Calculated properties

Boltzmann equation in PET-MAD, on a structure that the potential relaxed and DFT didn't run on rhombohedral CaHfO3 (R-3, rhombohedral), temperature: 300 finished: off-diagonal fraction κOD/κL at 300 K (phonon Boltzmann transport, MLFF) = 3.48 %, 4ph share of the total scattering rate of heat-carrying phonons at 300 K (phonon BTE with an ML potential) = 3.4 %, Λ at κ_cum/κL = 0.5 (MLP-based phonon BTE, 300 K) = 79.7 nm, κL along a at 300 K (MLIP, BTE) = 10.27 W m⁻¹ K⁻¹, phononic thermal conductivity κph parallel to the crystallographic b axis at 300 K from the BTE with a machine learning potential (MLP) = 10.27 W m⁻¹ K⁻¹, MLIP-based BTE lattice thermal conductivity along c at 300 K = 7.76 W m⁻¹ K⁻¹
Boltzmann equation in PET-MAD, on a structure that the potential relaxed and DFT didn't run on cubic YOF (F-43m, cubic), temperature: 300 finished: off-diagonal fraction κOD/κL at 300 K (phonon Boltzmann transport, MLFF) = 4.00 %, 4ph share of the total scattering rate of heat-carrying phonons at 300 K (phonon BTE with an ML potential) = 7.0 %, Λ at κ_cum/κL = 0.5 (MLP-based phonon BTE, 300 K) = 18.9 nm, κL along a at 300 K (MLIP, BTE) = 11.70 W m⁻¹ K⁻¹, phononic thermal conductivity κph parallel to the crystallographic b axis at 300 K from the BTE with a machine learning potential (MLP) = 11.70 W m⁻¹ K⁻¹, MLIP-based BTE lattice thermal conductivity along c at 300 K = 11.70 W m⁻¹ K⁻¹
Boltzmann equation in PET-MAD, on a structure that the potential relaxed and DFT didn't run on Rb2Si2O5 (C2/c), temperature: 300 finished: off-diagonal fraction κOD/κL at 300 K (phonon Boltzmann transport, MLFF) = 35.85 %, 4ph share of the total scattering rate of heat-carrying phonons at 300 K (phonon BTE with an ML potential) = 10.7 %, Λ at κ_cum/κL = 0.5 (MLP-based phonon BTE, 300 K) = 4.1 nm, κL along a at 300 K (MLIP, BTE) = 0.74 W m⁻¹ K⁻¹, phononic thermal conductivity κph parallel to the crystallographic b axis at 300 K from the BTE with a machine learning potential (MLP) = 0.64 W m⁻¹ K⁻¹, MLIP-based BTE lattice thermal conductivity along c at 300 K = 0.66 W m⁻¹ K⁻¹
Boltzmann equation in PET-MAD, on a structure that the potential relaxed and DFT didn't run on PbGaAlO4 (Cc), temperature: 300 finished: off-diagonal fraction κOD/κL at 300 K (phonon Boltzmann transport, MLFF) = 26.10 %, 4ph share of the total scattering rate of heat-carrying phonons at 300 K (phonon BTE with an ML potential) = 18.0 %, Λ at κ_cum/κL = 0.5 (MLP-based phonon BTE, 300 K) = 3.5 nm, κL along a at 300 K (MLIP, BTE) = 1.23 W m⁻¹ K⁻¹, phononic thermal conductivity κph parallel to the crystallographic b axis at 300 K from the BTE with a machine learning potential (MLP) = 1.43 W m⁻¹ K⁻¹, MLIP-based BTE lattice thermal conductivity along c at 300 K = 0.99 W m⁻¹ K⁻¹